DFT results

According to r²SCAN, Al$_{6}$Mn$_{6}$Tm (Imm2, no. 44) has a conventional cell volume of 400.7 Å³ and a number of formula units Z of 2.